Computed values

P42/mnm CoGa3(100) on Pm-3m SrHg(100), fit 2
functional: r2SCAN+rVV10
smallest cross-interface atomic separation: 2.97 Å

cubic Si (111) on top of trigonal BiPO₄ (0001)
functional: r2SCAN+rVV10
smallest cross-interface atomic separation: 1.70 Å

η′-Cu₆Sn₅ (110) on top of cubic CaSe (100)
functional: r2SCAN+rVV10
smallest cross-interface atomic separation: 2.42 Å
interface dipole Δ: 1.21 eV

tetragonal NbP (001) on top of orthorhombic IrGe (101), lattice match 3
functional: r2SCAN+rVV10
smallest cross-interface atomic separation: 2.53 Å